| compound | symmetry | method | density ρ [g/cc] | formation energy ΔEcp relative to the most competing phases [meV atom⁻¹] | cohesive energy per atom [eV/atom] |
|---|---|---|---|---|---|
| Mg6TiO8 | #225 | r2SCAN+rVV10 | 3.60 | 35 | 5.65 |